Simulation summary

r2SCAN with HSE06's shift gives amorphous 41.9In2O3–45ZnO–8.5Al2O3–4.7Ga2O3 (mol%) (remark: a learned potential made the glass) a RI at 633 nm of 2.047. hybrid DFT (HSE06) gives a Mg-on-Sr antisite in SrMg2S3 [#164] a trap level E_t − E_v (2+/0) of 0.34 eV and a trap depth E_c − E_t (2+/0) of 3.20 eV. r2SCAN+rVV10 gives C2H6N4O4PRb [#43] a shear elastic modulus of 15.0 GPa, a Young modulus of 38.7 GPa, a Poisson's ratio of 0.29, a crystal density of 2.41 g/cc, a K of 30.2 GPa and a universal anisotropy of 0.71. HSEsol+SOC predicts that BaZrSe3 [Pm-3m] has a theoretical E_g (direct) of 0.893 eV. r2SCAN with spin–orbit coupling gives Zn2SnGeP4 [#82] an equilibrium electron-hole pair density of the undoped crystal at 900 K of 1.8e+16 cm^-3. DFT (r2SCAN) predicts that Na2CaHfTe4 [P2/m] (at 2 GPa) has a lowest zone-center optical phonon frequency (negative if imaginary) of 50.49 1/cm. r2SCAN+U gives Sr16Mn7Mo8AsO48 [#1] a V/N of 13.0 Å^3/atom. DD-RSH-CAM predicts that Al at the Ti position in Hf3TiO8 [#2] has a free-to-bound emission linewidth at 300 K (electron capture in charge state 0) of 0.74 eV.